{"compound": "HfK2F6", "space_group": "Fm-3m", "method": "r2SCAN meta-GGA", "bulk modulus divided by modulus of rigidity": 2.74, "speed of longitudinal sound waves [km/s]": 2.58, "shear-wave speed c_s [km/s]": 1.28, "mean acoustic wave velocity [km/s]": 1.43, "θ_Debye [K]": 166, "amorphous limit of the lattice thermal conductivity [W/m·K]": 0.43}
{"compound": "wurtzite BeO", "space_group": "P63mc", "system": "+1.5% biaxial strain in the (11-20) plane", "method": "r2SCAN meta-GGA", "theoretical direct band gap [eV]": 8.212, "observed": "unstrained BeO (P63mc): band gap 10.6 eV"}
{"compound": "Na2Rb2SiO4", "space_group": "Pbca", "method": "r2SCAN meta-GGA", "avg. Bader vol. (Rb) [Å3]": 25.1, "avg. Bader vol. (Na) [Å3]": 9.1, "avg. Bader vol. (Si) [Å3]": 2.9, "avg. Bader vol. (O) [Å3]": 18.8}
{"compound": "RbTlF2", "space_group": "Pmmn", "system": "2 + 2 superlattice", "method": "r²SCAN+rVV10", "mass density [g cm⁻³]": 6.123, "⟨d_NN⟩ [angstrom]": 2.565, "lattice parameter along the a axis [angstrom]": 3.742, "b-axis length [angstrom]": 3.910, "c-axis lattice parameter [angstrom]": 12.15, "average distance d_avg from Tl to the 5 nearest atoms [angstrom]": 2.699}
{"compound": "RhBa2TeO6", "space_group": "R-3m", "method": "HSE06 hybrid DFT", "theoretical lowest direct bandgap [eV]": 1.77, "theoretical fundamental gap including spin–orbit effects [eV]": 1.47, "theoretical direct band gap with SOC [eV]": 1.71}
{"compound": "CaCu5-type GdFe5", "space_group": "P6/mmm", "method": "r²SCAN+DMFT at 600 K with a fixed double counting, paramagnetic", "DMFT gap in the paramagnetic phase [eV]": 0.0, "max. local √⟨m_z²⟩ (DMFT) [μB]": 2.25, "largest screened local moment along one axis from paramagnetic DMFT [μB]": 1.60}
{"compound": "LaAu3In", "space_group": "Cmcm", "method": "r2SCAN meta-GGA", "G-modulus [GPa]": 12.0, "tensile modulus [GPa]": 34.4, "transverse contraction ratio": 0.43, "mass density [g cm⁻³]": 12.1, "B [GPa]": 74.6, "universal elastic anisotropy index": 5.7}
{"compound": "La6As3P", "space_group": "Cm", "system": "+1.5% uniaxial strain along [100], other dimensions held", "method": "SevenNet-0 (machine-learned potential)", "remark": "without LO-TO splitting", "maximum zone-center phonon frequency (no LO-TO splitting) [cm^-1]": 218}